First-principles data

| formula | symmetry | functional | net moment [μB/formula unit] |
|---|---|---|---|
| AlSnAsO4 | #160 | r²SCAN+rVV10 | 0.00 |